Formula	Space group	System	Theory	Enthalpy of formation [eV/atom]	measured
Mg₄VO₅	#12	-	r²SCAN+U+rVV10	-2.87	-
TaV₃B₄	#8	-	RPA@r²SCAN	-0.82	-
cuprous ferrite (CuFeO₂)	#12	-	PBEsol	-0.94	CuFeO2 (R-3m): formation enthalpy = -127.3 kcal/mol (single crystal, 298 K)
C15 HfV₂	-	-	revPBE	0.04	-
TiCoBi	#216	-	r2SCAN	-0.27	-
K6AmO6	R-3	-	r2SCAN	-1.80	-
ZnGeC	#1	spin polarization neglected	r2SCAN	0.08	-
Ca₂AgSn₂	#12	-	r2SCAN	-0.63	-
Rb₂CaSnTe₄	#121	-	PBEsol	-0.88	-
Ba2Ag3GaAl4	P-4m2	-	rev-vdW-DF2	-0.29	-
Mn2Bi3	R-3c	-	r2SCAN	0.07	-
CsICl2	R-3m	-	r²SCAN+rVV10	-1.28	-